Computed values

## Sr5N2Se2 (space group C2/m), (110) surface, 9.2 Å film
hybrid DFT (HSE06) results
calculated E_gap: 1.51 eV